First-principles data

monoclinic CaCuGe3 (P2/m) | r²SCAN | mean Bader charge (Ca): 1.39 e | mean Bader charge (Cu): -0.27 e | mean Bader charge (Ge): -0.38 e
monoclinic Na2Sr5LaPt2 (C2), NM calculation | r²SCAN | density: 3.93 g/cm³ | cohesive energy: 3.02 eV/atom | states at Fermi level: 0.528 per eV per atom
monoclinic La2N2S (C2/c) | r²SCAN | highest phonon frequency: 1062 cm-1 | mean phonon frequency: 279 cm-1 | Debye temperature of the mean phonon frequency: 536 K | widest phonon gap: 512 cm-1 | zero point energy: 51.9 meV/atom | isochoric specific heat at 298 K: 0.311 J/(g K)
orthorhombic Sc3GaS6 (Cmc21) | r²SCAN | shear modulus: 36.3 GPa | Young's modulus: 94.0 GPa | Poisson ratio: 0.30 | density: 3.31 g/cm³ | hydrostatic bulk modulus: 75.6 GPa | universal anisotropy index: 0.86
TiTaGe2Sb2 (P4mm) | r²SCAN | reflectance (450 nm): 53 % | reflectance (550 nm): 52 % | reflectance (633 nm): 51 % | reflectance (650 nm): 50 %
monoclinic Ba2BiV3O11 (P21/c) | r²SCAN | bulk over shear modulus: 2.27 | longitudinal sound speed: 4.24 km/s | transverse sound speed: 2.23 km/s | mean sound speed: 2.50 km/s | Debye temperature: 297 K | minimum lattice thermal conductivity: 0.77 W/(m K)
Ta2NbW3 (Cmmm) | GGA-PBEsol | volume: 16 Å³/atom
B-type Y2O3, missing O atom (v_O), atomic position 4i: 0.03, 0, 0.66 | r2SCAN with HSE06 band edges (remark: further charges may be stable) | emission width at 300 K (hole capture at charge +1): 0.69 eV
3R-ZrCl2 (R3m) | r2SCAN and r2SCAN+rVV10 | largest Pockels coefficient: 5.34 pm/V | largest n3r: 206 pm/V | largest n3r over the permittivity along the field: 18.7 pm/V
rhombohedral MnSnF6 (R-3) | r2SCAN+U (remark: without LO-TO splitting) | highest zone-center phonon: 597 cm-1
cubic SiB6 | revPBE | formation energy: 0.5 eV/atom [lab value: SiB6 (phase not stated): formation enthalpy -122 kJ/mol]
EuHfS3 (Pnma) | HSE | calculated band gap: 1.2 eV
tetragonal K2HfI2Br4 (I4/mmm) | r2SCAN+rVV10 | energy above hull: 26 meV/atom | cohesive energy: 3.57 eV/atom | density: 4.37 g/cm³ | formation energy with spin-orbit coupling: -1.637 eV/atom
tetragonal ScCu2Al2 (I4/mmm) | r²SCAN | electrons per atom (filled shells, Sc 3d): 1.8 | band centre from the Fermi level (filled shells, Sc 3d): -1.61 eV | electrons per atom (filled shells, Cu 3d): 9.7 | band centre from the Fermi level (filled shells, Cu 3d): -3.71 eV | electrons per atom (filled shells, Al 3p): 2.7 | band centre from the Fermi level (filled shells, Al 3p): -2.97 eV
vertical SnS/WSTe heterostructure of monolayers | r2SCAN+rVV10 with HSE06 band edges | electron barrier from the lower sheet into the upper: 0.0615 eV
tetragonal MnPd5Ge (P4/mmm) | r²SCAN | shear modulus: 57.9 GPa | Young's modulus: 155 GPa | Poisson ratio: 0.34 | density: 10.1 g/cm³ | hydrostatic bulk modulus: 158 GPa | universal anisotropy index: 0.41
tetragonal CuZn2GaTe4 (I-42m), (100) in-plane biaxial strain of +1.6% | HSE | lowest optical phonon at the zone centre (negative if imaginary): 58.24 cm⁻¹
Nb4AgAu5 (P4/mmm) | r²SCAN | unscreened plasma energy of free electrons: 5.96 eV | least unscreened plasma energy over polarisations: 3.48 eV | lowest plasmon: 12.23 eV | plasmonic quality −ε1/ε2 at 633 nm: 0.56 | sunlight absorbed by an opaque piece: 32 % | daylight through a 10 nm film: 27 %
CeMg12 (I4/mmm) | r²SCAN | electrons per atom (filled shells, Ce 5d): 3.1 | band centre from the Fermi level (filled shells, Ce 5d): -1.18 eV | electrons per atom (filled shells, Ce 4f): 1.2 | band centre from the Fermi level (filled shells, Ce 4f): -0.68 eV
trigonal Mg3Sb2 (P-3m1), T/K = 300 | r2SCAN+rVV10 | median free path (heat carriers): 7.7 nm | median speed (heat carriers): 2.0 km/s | median lifetime (heat carriers): 3.6 ps
triclinic Ge6Sb7Te16 (P1), NM calculation | r2SCAN+rVV10 | density: 6.09 g/cm³ | cohesive energy: 2.93 eV/atom | states at Fermi level: 0.18 per eV per atom
tetragonal PtNi2Ge3 (P4/mmm) | HSE (remark: without LO-TO splitting) | highest zone-center phonon: 193 cm-1
MoRhPt (I4mm) | vdW-DF-cx | density of states within about 0.2 eV of the Fermi level: 0.809 states/eV per atom | mean Fermi velocity: 4.878 10⁵ m/s
hexagonal Hf5B2 (P-6m2) | r²SCAN | density: 12.65 g/cm³ | energy above competing phases: 45 meV/atom | cohesive energy: 6.73 eV/atom | states at Fermi level: 0.70 per eV per atom
triclinic LaMnFeCrN4 (P1), NM calculation | r²SCAN | formation energy: -0.4 eV/atom
rhombohedral Na4HgSb2 (R-3m) | r2SCAN+rVV10 shifted to the HSE06 gap | calculated onset above band gap: 0.56 eV | onset of direct absorption at 10 per μm: 2.33 eV | direct absorption at 589 nm: 3.5 per μm | efficiency of an ideal solar cell 0.5 μm thick by direct absorption: 18.4 %
zinc-blende InAs (F-43m), at 600 K | r2SCAN+rVV10 | frequency below which heat is carried (50%): 36 cm-1 | frequency below which heat is carried (90%): 77 cm-1
monoclinic SrCI (C2/m) | r2SCAN+rVV10 | mean Bader basin volume (Sr): 19.6 Å³ | mean Bader basin volume (C): 19.8 Å³ | mean Bader basin volume (I): 54.6 Å³
rhombohedral Sc6YGaO12 (R-3) | HSE | calculated band gap: 6.1 eV
hexagonal Nd3MnGaS7 (P63), T/K = 300 | r²SCAN | lattice thermal conductivity within one 100 nm grain (a): 1.0 W/(m K) | lattice thermal conductivity within one 100 nm grain (b): 1.0 W/(m K) | lattice thermal conductivity within one 100 nm grain (c): 1.7 W/(m K)
tetragonal ScMg3Ni4 (P4/mmm) | r²SCAN | absorption of a small sphere in water (400 to 700 nm): 22 μm²/μm³ | absorption of a small sphere in water (700 to 1350 nm): 5.6 μm²/μm³
ErWC2 (Pnma) | r2SCAN, for the best-conducting or the mean polarisation (remark: above a zero of ε1 at 1.28 eV that is too damped to count) | energy of the lowest plasmon for the best-conducting or the mean polarisation: 17.38 eV